First-principles data

* Ir1 Mg1 Ru1 Ta1 (F-43m): PET-OMAD-S (machine-learned potential) mean atomic volume 15 Å³/atom
* Fe1 Mg3 Pt12 (P4/mmm): r2SCAN mean atomic volume 15 Å³/atom